Computed values

hexagonal Zr2BS (space group P6_3/mmc) / r2SCAN / unit cell volume (Z = 2): 132.5 Å³